## orthorhombic potassium hafnium rhenium oxide (KHfReO6) (space group Ima2, No. 46)
r2SCAN results
net magnetic moment per f.u.: 0.00 μB

## hexagonal rhodium indium antimonide (RhInSb2) (space group P6_3/mmc, No. 194)
r²SCAN+rVV10 results
total magnetic moment: 0.00 μB per formula unit

## rhombohedral Tl4Pb3Se3S2 (space group R-3m, No. 166)
r²SCAN+rVV10 results
net moment per formula unit: 0.00 μB

## Ti2Pt6B (space group Fm-3m)
WC results
remark: another spin order may be lower
magnetic moment per formula unit: 2.26 μB

## Sc2AlB2 (space group Cmmm)
r2SCAN results
total magnetic moment: 0.00 μB/formula unit

## Co3GaGe2 (space group P6/mmm)
PBEsol results
remark: other calculations of this phase find no net moment
total magnetic moment per formula unit: 0.64 μB

## Na2Li5F7 (space group P-1)
r²SCAN+rVV10 results
magnetic moment per formula unit: 0.00 μB

## Hg3PuS2Cl6 (space group C2/m)
r²SCAN+rVV10 results
total spin moment: 4.00 μB/formula unit

## hexagonal tantalum carbide (TaC) (space group P6_3/mmc, No. 194)
PBEsol results
magnetic moment: 0.00 μB per formula unit

## trigonal bismuth telluride (Bi2Te) (space group P-3m1, No. 164)
LDA results
net moment per formula unit: 0.00 μB

## MgZn2Se3 (space group Cc)
HSEsol results
net magnetic moment: 0.00 μB per formula unit

## pašavaite (Pd3Pb2Te2)
r²SCAN+rVV10 results
magnetic moment: 0.00 μB/formula unit